U3MnK2O11 in R-3c, at 600 K by r2SCAN+U -> lattice thermal conductivity within one 100 nm grain (a) 1.3 W/(m K), lattice thermal conductivity within one 100 nm grain (b) 1.3 W/(m K), lattice thermal conductivity within one 100 nm grain (c) 1.3 W/(m K)
Gd2O3 in R-3c, at 300 K by DFT (r2SCAN) -> lattice thermal conductivity within one 100 nm grain (a) 5.7 W/(m K), lattice thermal conductivity within one 100 nm grain (b) 5.7 W/(m K), lattice thermal conductivity within one 100 nm grain (c) 4.6 W/(m K)
BeZn3S4 in R3m, at 300 K by DFT (r2SCAN) -> lattice thermal conductivity within one 100 nm grain (a) 9.6 W/(m K), lattice thermal conductivity within one 100 nm grain (b) 9.6 W/(m K), lattice thermal conductivity within one 100 nm grain (c) 5.5 W/(m K)
Cd4ZnTe5 in R3m, at 300 K by r2SCAN+rVV10 -> lattice thermal conductivity within one 100 nm grain (a) 2.1 W/(m K), lattice thermal conductivity within one 100 nm grain (b) 2.1 W/(m K), lattice thermal conductivity within one 100 nm grain (c) 1.6 W/(m K)
Ba3GaS4Cl in Pnma, at 300 K by r2SCAN+rVV10 -> lattice thermal conductivity within one 100 nm grain (a) 0.62 W/(m K), lattice thermal conductivity within one 100 nm grain (b) 0.77 W/(m K), lattice thermal conductivity within one 100 nm grain (c) 0.64 W/(m K)
erbium trichloride in C2/m, at 300 K by r2SCAN+rVV10 -> lattice thermal conductivity within one 100 nm grain (a) 1.2 W/(m K), lattice thermal conductivity within one 100 nm grain (b) 1.2 W/(m K), lattice thermal conductivity within one 100 nm grain (c) 0.54 W/(m K)
SnCa2O2S2 in C2/m, at 300 K by DFT (r2SCAN) -> lattice thermal conductivity within one 100 nm grain (a) 2.5 W/(m K), lattice thermal conductivity within one 100 nm grain (b) 4.0 W/(m K), lattice thermal conductivity within one 100 nm grain (c) 2.2 W/(m K)
Tb3Si2S8I in C2/c, at 600 K by DFT (r2SCAN) -> lattice thermal conductivity within one 100 nm grain (a) 0.42 W/(m K), lattice thermal conductivity within one 100 nm grain (b) 0.49 W/(m K), lattice thermal conductivity within one 100 nm grain (c) 0.57 W/(m K)